{"compound": "NaTlOsCl6", "space_group": "C2", "method": "r2SCAN+rVV10", "volume [Å³ per atom]": 28}
{"compound": "ordered Ge0.75Si0.25", "space_group": "R3m", "system": "+2% biaxial strain in the (0001) plane", "method": "rMS-RPBEl", "volume [Å³ per atom]": 23}
{"compound": "KAgSiAs2", "space_group": "Cmme", "method": "r2SCAN+rVV10", "mean Bader charge (K) [e]": 0.83, "mean Bader charge (Ag) [e]": 0.00, "mean Bader charge (Si) [e]": 1.20, "mean Bader charge (As) [e]": -1.02}
{"compound": "CsC2N7O6", "space_group": "P-1", "method": "r2SCAN meta-GGA", "electron density of states mass [m_e]": 11, "effective density of conduction states at 300 K [per cm³]": 8.9e+20, "distance to the next conduction band [eV]": 0.01, "hole mass [m_e]": 29, "hole density of states mass [m_e]": 15, "effective density of valence states at 300 K [per cm³]": 1.5e+21}
{"compound": "Ag2Pt3O8", "space_group": "C2/m", "method": "r2SCAN meta-GGA", "remark": "may be too low, without LO-TO splitting", "highest phonon frequency [cm-1]": 628}
{"compound": "Sn5SSe3Te", "space_group": "R3m", "system": "on the lattice of Pb5SSe3Te", "method": "r2SCAN meta-GGA", "calculated band gap [eV]": 0.4}
{"compound": "Y3HfAl8", "space_group": "R3m", "method": "r2SCAN meta-GGA", "remark": "metallic, and in good metals electrons carry most of the heat", "bulk over shear modulus": 1.22, "longitudinal sound speed [km/s]": 6.47, "transverse sound speed [km/s]": 4.05, "mean sound speed [km/s]": 4.46, "Debye temperature [K]": 494, "minimum lattice thermal conductivity [W/(m K)]": 1.1}
{"compound": "amorphous 48.6Ta2O5·38.3Nb2O5·13.1GeO2", "method": "r2SCAN+rVV10", "remark": "a learned potential made the glass", "Cahill-Pohl minimum thermal conductivity at 300 K [W/(m K)]": 0.75, "Cahill-Pohl minimum thermal conductivity at high temperature [W/(m K)]": 0.80, "longitudinal speed of sound [km/s]": 4.04, "transverse speed of sound [km/s]": 2.30}
{"compound": "CaGeN2(001) [I-42d] on CoAsS(010) [Pca21]", "method": "r2SCAN+rVV10 with HSE06 band edges", "valence offset (film less substrate) [eV]": -0.633, "conduction offset (film less substrate) [eV]": 1.59}
{"compound": "P-4m2 InGaAs2(100) [zincblende (110)] on F-43m CdSe(110)", "method": "r2SCAN+rVV10", "remark": "not checked against measurements", "valence offset (film less substrate) [eV]": 0.80, "conduction offset (film less substrate) [eV]": 0.11}
{"compound": "Y2ScNiZn2", "space_group": "P2/m", "method": "vdW-DF-cx", "remark": "doubtful: it includes the strain energy of another functional's geometry", "energy of mixing from Sc3NiZn2 and Y3NiZn2 in the Cmmm structure [meV/atom]": 28.07}
{"compound": "GaVO4", "space_group": "C2/m", "system": "Co substitutional on Ga, in the growth that favours it most", "method": "r2SCAN with HSE06 band edges", "remark": "further charges may be stable", "formation energy with Fermi level at valence band top (charge +3) [eV]": -2.44, "formation energy with Fermi level at valence band top (charge +2) [eV]": -1.77, "formation energy with Fermi level at valence band top (charge +1) [eV]": -1.00, "formation energy with Fermi level at valence band top (charge 0) [eV]": 0.29, "formation energy with Fermi level at valence band top (charge -1) [eV]": 2.76}
{"compound": "La4Co3MnO12", "space_group": "P-1", "method": "r2SCAN+U", "energy above hull [meV/atom]": 3, "density [g/cm³]": 6.94}
{"compound": "Ti2RuB2", "space_group": "P4/mbm", "method": "r2SCAN meta-GGA", "elastic constant (C11) [GPa]": 557, "elastic constant (C12) [GPa]": 96.2, "elastic constant (C13) [GPa]": 135, "elastic constant (C33) [GPa]": 436, "elastic constant (C44) [GPa]": 203, "elastic constant (C66) [GPa]": 201}
{"compound": "cubic CsYbCl3", "method": "DFT (PBEsol)", "remark": "doubtful", "mean electronic relative permittivity": 2.916, "long-wavelength refractive index (mean over directions)": 1.708}
{"compound": "PtSiS", "space_group": "P213", "method": "r2SCAN meta-GGA", "elastic constant (C11) [GPa]": 327, "elastic constant (C12) [GPa]": 75.6, "elastic constant (C44) [GPa]": 75.1}